Computed values

r2SCAN+U+rVV10 shifted to the HSE06 gap predicts that TlNiInBr6 in P312 has a photon energy hν at the 1 per micron onset of direct absorption of 3.24 eV, a calculated excess of the optical onset over the energy gap of 0.22 eV, a photon energy hν at the 10 per micron onset of direct absorption of 3.82 eV, a direct contribution to the absorption coefficient at 589 nm of 0.00 per μm and a photovoltaic efficiency limit of a 0.5 μm film from direct optical transitions of 2.5 %.
r2SCAN with HSE06 band edges predicts that Mg substituting for Y (Mg_{Y}) in Y3InO6 in #148 (optimal growth conditions for forming the defect) (remark: further charges may be stable) has a formation energy at the VBM for charge state +1 of 1.56 eV, a formation energy at the VBM for charge state 0 of 2.33 eV and a formation energy at the VBM for charge state -1 of 3.52 eV.